Calculated properties

We ran r2SCAN on orthorhombic Hf3O4 in Imm2, No. 44 and found that its net magnetic moment is 0.00 μB per formula unit.